Crystal	Space group	Theory	Result
As3Ga3N4Sb2	No. 156	rVV10	cell volume V (12 atoms) 218.6 Å³
Cs3Li2I5	No. 44	PET-OMAD-S (machine-learned potential)	cell volume V 795.7 Å³; number of formula units Z 2; volume per atom 39.79 Å³
Hf2PNS	No. 164	r2SCAN+rVV10	cell volume V (Z = 2) 176.5 Å³; volume per atom 17.65 Å³
Ti2NbB4	No. 71	DFT (r2SCAN)	cell volume V (14 atoms) 139.0 Å³
HfWN	No. 156	r2SCAN+D3(BJ)	cell volume V 40.35 Å³; number of formula units Z 1
CuSbS2	No. 156	DFT (LDA)	cell volume V (Z = 1) 83.09 Å³
Li2BaI4	No. 97	r2SCAN+rVV10	cell volume V 509.2 Å³; number of formula units Z 2
LiBeAs	F-43m	r2SCANh	cell volume V 171.1 Å³; number of atoms in the cell 12
K2Au4CdS4	No. 72	DFT (PBE)	cell volume V 1146 Å³; number of atoms in the cell 44; volume per atom 26.05 Å³
BaPt2Al	No. 59	DFT (r2SCAN)	cell volume V (8 atoms) 190.2 Å³
Hf3Mn3C	Fd-3m	DFT (r2SCAN)	cell volume V (112 atoms) 1779 Å³
C2H7AgN6O	No. 14	r2SCAN+rVV10	cell volume V 601.8 Å³; number of formula units Z 4; volume per atom 8.850 Å³
rutile WO2	No. 136	PET-MAD-S 1.6 (machine-learned potential)	cell volume V 65.97 Å³; number of formula units Z 2; volume per atom 10.99 Å³
Mg4PbP2Sb2	No. 123	MACE-MPA-0 (machine-learned potential)	cell volume V (9 atoms) 246.3 Å³
Al3V3P8	R3	DFT (PBEsol)	cell volume V (hexagonal axes) 884.9 Å³; number of atoms in the cell 42
Zr3Sn3N8	No. 166	DFT (PBEsol)	cell volume V (hexagonal axes) 562.1 Å³; number of atoms in the cell 42; volume per atom 13.38 Å³